DFT results

| Compound | Symmetry | Functional | Remark | Energy of mixing from LiF and KF in the Fm-3m structure [meV/atom] |
|---|---|---|---|---|
| ordered K0.5Li0.5F | P4/mmm | r2SCAN | doubtful: the cell and its end members may not have kept one structure | 308.3 |